Calculated properties

At the r²SCAN0 level, Rb2Cu2TiS4 [P42/mcm] shows a volume of the conventional unit cell of 418.0 Å³, a number of atoms in the cell of 18 and a volume per atom of 23.22 Å³.
At the r²SCAN+rVV10 level, ZnSnO2 [Pnnm] shows a volume of the conventional unit cell of 248.3 Å³ and a number of atoms in the cell of 16.
At the DFT (LDA) level, Sr2BiTaO6 [I4/m] shows a volume of the conventional unit cell of 285.8 Å³, a number of formula units Z of 2 and a volume per atom of 14.29 Å³.
At the DFT (LDA) level, L10 PdHg shows a volume of the conventional unit cell of 33.01 Å³ and a number of formula units Z of 1.
At the DFT-r2SCAN level, CuMn2GeS4 [I-42m] shows a volume of the conventional unit cell (Z = 2) of 330.9 Å³.
According to DFT-r2SCAN, MgNi2Ga [Fm-3m] has a volume of the conventional unit cell (Z = 4) of 199.7 Å³ and a volume per atom of 12.48 Å³.
At the r²SCAN+rVV10 level, Cs3LiPa3Se8 [R-3m] shows a volume of the conventional unit cell (hexagonal axes) of 1552 Å³, a number of atoms in the cell of 45 and a volume per atom of 34.50 Å³.
According to PET-OMat-S (machine-learned potential), TiCo4Ge3 [I4/mmm] has a volume of the conventional unit cell of 199.1 Å³ and a number of atoms in the cell of 16.
At the WC level, Hf3Pt [Pm-3n] shows a volume of the conventional unit cell (Z = 2) of 153.4 Å³.
At the DFT-PBEsol level, Ir3Be2Si [P-3m1] shows a volume of the conventional unit cell (6 atoms) of 68.40 Å³.
At the r²SCAN+U level, La2TbTiO6 [P21/c] shows a volume of the conventional unit cell (Z = 2) of 280.6 Å³.
At the DFT (LDA) level, Cu2ScGaS4 [I-4] shows a volume of the conventional unit cell (16 atoms) of 301.3 Å³.
According to PBEsol+D3(BJ)-ATM, HfTi3Ir2Al16 [I4mm] has a volume of the conventional unit cell of 687.5 Å³ and a number of formula units Z of 2.
At the HSE06+D3 level, PtBrCl [Cm] shows a volume of the conventional unit cell of 150.4 Å³ and a number of formula units Z of 2.
At the DFT-r2SCAN level, CdZn5S4Se2 [P3m1] shows a volume of the conventional unit cell of 258.2 Å³, a number of formula units Z of 1 and a volume per atom of 21.52 Å³.
At the DFT-PBEsol level, indium arsenide shows a volume of the conventional unit cell (Z = 4) of 226.2 Å³.
According to r²SCAN+rVV10, Ba6Si2I3Br [C2/m] has a volume of the conventional unit cell of 1011 Å³, a number of formula units Z of 2 and a volume per atom of 42.12 Å³.
At the GFN1-xTB (tight binding) level, Bi2SeTe2 [Cm] shows a volume of the conventional unit cell of 529.3 Å³, a number of atoms in the cell of 20 and a volume per atom of 26.47 Å³.
According to DFT-PBEsol, SrAu2Si2 [I4/mmm] has a volume of the conventional unit cell (10 atoms) of 193.9 Å³.
At the DFT (LDA) level, delta-AuSn [P63/mmc] shows a volume of the conventional unit cell (Z = 2) of 87.51 Å³.
At the DFT-PBEsol level, ordered Cs0.5Rb1.5KAs [P3m1] shows a volume of the conventional unit cell of 322.9 Å³ and a number of atoms in the cell of 8.
At the DFT-PBEsol level, Sc2InYN4 [P2/m] shows a volume of the conventional unit cell of 98.41 Å³ and a number of atoms in the cell of 8.
At the PET-OMat-S (machine-learned potential) level, Ni2Cu3Al5 [P4/mmm] shows a volume of the conventional unit cell (10 atoms) of 126.9 Å³.
According to DFT-r2SCAN, UNiSb [P63/mmc] (remark: doubtful: this method may have relaxed the cell to another structure than the given one) has a volume of the conventional unit cell of 115.6 Å³, a number of formula units Z of 2 and a volume per atom of 19.27 Å³.
According to DFT-PBEsol, VPt2Si3 [Pmc21] has a volume of the conventional unit cell of 169.2 Å³ and a number of atoms in the cell of 12.
At the DFT-PBEsol level, Ti4B3C [Pm-3m] shows a volume of the conventional unit cell (8 atoms) of 87.26 Å³.
At the optB88-vdW level, BeZn3SeTe3 [Pmm2] shows a volume of the conventional unit cell (8 atoms) of 208.3 Å³.
According to DFT-PBEsol, HfMnAuRh [F-43m] has a volume of the conventional unit cell (Z = 4) of 260.2 Å³.
At the DFT-PBEsol level, TiCo8 [I4/mmm] shows a volume of the conventional unit cell (Z = 2) of 193.3 Å³.
According to DFT-HSE06, Sc2CoIn8 [P4/mmm] has a volume of the conventional unit cell (11 atoms) of 237.0 Å³.
At the rev-vdW-DF2 level, Al3B3N4As2 [P3m1] shows a volume of the conventional unit cell (12 atoms) of 136.0 Å³.
At the DFT-PBEsol level, Mg2ZnSi [Amm2] shows a volume of the conventional unit cell of 148.1 Å³, a number of formula units Z of 2 and a volume per atom of 18.51 Å³.